Simulation summary

PBEsol+DMFT gives a (110) slab of MoO$_{2}$ (approximately 10 Å thick, with S on the outermost O sites) a linear specific heat coefficient γ of 3.828 mJ/(mol K²).

PBEsol+DMFT gives MoTe$_{4}$V (P$\bar{3}$m1, No. 164) ((0001) biaxial strain, ε = -2%) a linear specific heat coefficient γ of 19.224 mJ/(mol K²).

PBEsol+DMFT gives Al$_{5}$CoSc (P4/mmm, No. 123) a linear specific heat coefficient γ of 5.873 mJ/(mol K²).

PBEsol+DMFT predicts that Al$_{2}$NbRh (Cmmm, No. 65) has a linear specific heat coefficient γ of 3.700 mJ/(mol K²).

PBEsol+DMFT predicts that the CoPdPtV (100) surface (I$\bar{4}$m2, No. 119) (t$_{film}$ = 7.5 Å) has a linear specific heat coefficient γ of 29.344 mJ/(mol K²).

PBEsol+DMFT predicts that CrW (P4/nmm, No. 129) has a linear specific heat coefficient γ of 3.498 mJ/(mol K²).

PBEsol+DMFT gives the (010) surface of Sr2Ni2Sn2N (C2/m) (4.2 Å film) a linear specific heat coefficient γ of 18.641 mJ/(mol K²).

PBEsol+DMFT gives TiWCo4Ag2 (P-4m2) a linear specific heat coefficient γ of 5.816 mJ/(mol K²).

PBEsol+DMFT predicts that the (0001) surface of Fe (R-3m) (3.9 Å film) has a linear specific heat coefficient γ of 7.904 mJ/(mol K²).

PBEsol+DMFT gives Fe$_{2}$Ge (I4/mmm, No. 139) a linear specific heat coefficient γ of 110.07 mJ/(mol K²).

PBEsol+DMFT gives WMo8 (I4/mmm) a linear specific heat coefficient γ of 13.905 mJ/(mol K²).

PBEsol+DMFT gives Al$_{3}$Co$_{2}$Zn (P4/mmm, No. 123) a linear specific heat coefficient γ of 14.484 mJ/(mol K²).